First-principles data

## V2C (P-3m1)
MACE-MPA-0 (machine-learned potential) results
unit cell volume (Z = 1): 32.68 Å³

## MgZnSe2 (R-3m, No. 166)
LAK results
unit cell volume (hexagonal axes): 242.9 Å³
number of formula units Z: 3

## Pb3SnTi2O9 (Pmm2, No. 25)
PBEsol results
unit cell volume: 194.4 Å³
number of atoms in the cell: 15

## TaCuAl2 (P4/mmm)
MS1 results
cell volume V: 58.36 Å³
number of formula units Z: 1

## HgInSb (P63/mmc, No. 194)
r2SCAN+rVV10 results
cell volume (6 atoms): 164.0 Å³

## Zr3Ti3Ge2Sb (P-62m)
vdW-DF3-opt2 results
volume of the unit cell: 167.8 Å³
number of atoms in the cell: 9

## AmSb (R-3m, No. 166)
LDA results
cell volume (hexagonal axes, 6 atoms): 173.6 Å³

## NiPo (P63/mmc, No. 194)
r2SCAN results
unit-cell volume (Z = 2): 80.76 Å³